- Cs2RbMgF5 (space group Immm, no. 71): DFT (r2SCAN) hole mass (along c) 4.3 m_e, hole mass (along a) 8.9 m_e, hole mass (along b) 14 m_e
- Rb2Ba3Cu2Sb2S10 (space group C2/m, no. 12): r2SCAN+rVV10 hole mass (along b) 1.5 m_e, hole mass (at 8° from [10−1]) 4.5 m_e, hole mass (at 24° from [101]) 10 m_e
- KBaNbSe4 (space group P21/m, no. 11): r2SCAN+rVV10 hole mass (along b) 0.50 m_e, hole mass (at 6° from [10−1]) 1.8 m_e, hole mass (at 7° from [101]) 8.5 m_e
- Na4InSbO6 (space group C2): DFT (r2SCAN) hole mass (at 2° from the normal to the bc plane) 8.2 m_e, hole mass (along b) 14 m_e, hole mass (at 2° from c) 20 m_e
- TlSm2F7 (space group Cmmm, no. 65): DFT (r2SCAN) hole mass (along b) 5.0 m_e, hole mass (along c) 12 m_e, hole mass (along a) 13 m_e
- Ca3SeO6 (space group R-3, no. 148): DFT (r2SCAN) hole mass (in the ab plane) 3.9 m_e, hole mass (along c) 5.8 m_e
- Li2CrO3 (space group C2/c, no. 15): r2SCAN+U hole mass (at 5° from c) 3.1 m_e, hole mass (along b) 3.5 m_e, hole mass (at 5° from the normal to the bc plane) 18 m_e
- CsTlSeO4 (space group I-4): r2SCAN+rVV10 hole mass (in the ab plane) 5.8 m_e, hole mass (along c) 13 m_e